Calculated properties

ordered AlP0.25As0.5Sb0.25 (space group No. 121) by GGA-PBEsol -> energy of formation -0.37 eV per atom
IrPt8 (space group I4/mmm) by r2SCAN meta-GGA -> site moments (Ir) 0.25 μB
CdTiSO6 (space group P312) by GGA-PBEsol -> lowest optical phonon at the zone centre (negative if imaginary) 45.42 cm⁻¹, mean electronic relative permittivity 4.835, long-wavelength refractive index (mean over directions) 2.199, birefringence (extraordinary less ordinary index) -0.327
Ca3HfRh4 (space group No. 123) by r2SCAN meta-GGA -> mean Bader basin volume (Ca) 12.6 Å³, mean Bader basin volume (Hf) 13.2 Å³, mean Bader basin volume (Rh) 25.1 Å³